Calculated properties

1. AlCuPt (110) [F-43m], 4.1 Å thick: DFT (PBEsol) workfunction 4.71 eV
2. Sc5Sn3Zn [P6_3/mcm]: DFT (r2SCAN) free-carrier plasma energy without interband screening 2.60 eV, minimum unscreened plasma energy over polarizations 2.00 eV, energy of the lowest-lying plasmon 14.45 eV, solar-weighted absorptance of an optically thick sample 49 %, visible light transmittance of a 10 nm film 28 %, hyperbolic window width 0.00 eV
3. CdMg2S3 [Fdd2], antisite S on the Cd sublattice: r2SCAN with HSE06 band edges charge-state transition level (-/2-) referenced to the VBM 2.45 eV, charge-state transition level (-/2-) under the CBM 1.12 eV
4. F8Fr3Mo [I-42m]: r2SCAN+U net spin moment 0.08 Bohr magnetons per atom
5. Au2Bi4Pd [C2/m]: r2SCAN+rVV10 interband contribution to ε2 at 3 eV 10, interband contribution to ε2 at 5 eV 4.5
6. BK3P2 [C2/c], neutral B monovacancy, 24-atom simulation cell: HISS computed widest gap in the density of states around EF 1.090 eV, computed E_gap (HOMO-LUMO) 1.090 eV, total spin magnetic moment of the cell 1 μ_B, highest spin moment of any atom 0.195 μ_B
7. CuIO6Sr [P312], under uniaxial strain of -0.75% in the [1-100] direction: HISS computed energy gap 3.49 eV
8. skutterudite iridium triarsenide: revPBE formation enthalpy -0.37 eV per atom